Simulation summary

With HISS, we obtain for hexagonal aluminum boride (AlB$_2$) (space group P6/mmm, No. 191) (uniaxial strain ε = +1% along [0001]) an average volume per atom of 8.4 Å^3/atom.
With r2SCAN+rVV10, we obtain for hexagonal indium sulfide (In$_2$S$_3$) (space group P6$_1$, No. 169) (at T = 600 K) a median mean free path of heat-carrying phonons of 33 nm, a median group velocity of heat-carrying phonons of 1.7 km/s and a median relaxation time of heat-carrying phonons of 18 ps.
With r²SCAN, we obtain for cubic magnesium ruthenium hydride (Mg$_2$RuH$_6$) (space group Fm$\bar{3}$m, No. 225) an energy above the ground-state hull of 0.0 meV/atom, a cohesive energy of the solid of 3.04 eV atom⁻¹ and a ρ$_{calc}$ of 3.59 g/cm3.
With r²SCAN, we obtain for Cu4InP10 (space group R3m) an elastic stiffness C11 of 122 GPa, an elastic stiffness C12 of 34.7 GPa, an elastic stiffness C13 of 31.9 GPa, an elastic stiffness C33 of 177 GPa, an elastic stiffness C44 of 36.1 GPa and an elastic stiffness C14 of 13.1 GPa.
With r²SCAN, we obtain for tetragonal V-Cr-Ni compound V$_2$CrNi (space group P4/mmm, No. 123) a bulk modulus of 164 GPa.
Calculations on holes in tetragonal strontium tin telluride (Sr$_4$SnTe$_5$) (space group I4/mmm, No. 139) with HSE06 with spin–orbit coupling yield a max. power factor/τ (T = 300 K) of 22 ×10¹⁰ W/(m K² s), a max. power factor/τ (T = 600 K) of 34 ×10¹⁰ W/(m K² s) and a max. power factor/τ (T = 900 K) of 44 ×10¹⁰ W/(m K² s).
Calculations on orthorhombic Sr-Ag-Al compound SrAg$_2$Al$_5$ (space group Immm, No. 71) with r²SCAN yield a L* of 84, a CIELAB red-green coordinate a* of -4, a CIELAB b* (+ yellow, − blue) of -1 and a metric chroma C*$_{ab}$ of 4.
Calculations on TiSiTe3 (space group R-3) with r2SCAN+rVV10 yield a net spin moment of 0.00 Bohr magnetons per atom.